Calculated properties

According to DD-RSH-CAM, as a correction to r2SCAN, the (110) face of orthorhombic YAlN2 in Pmc21 has a surface IP (DD-RSH-CAM) of 4.01 eV and a surface electron affinity (EA) from the DD-RSH-CAM hybrid functional of 0.93 eV.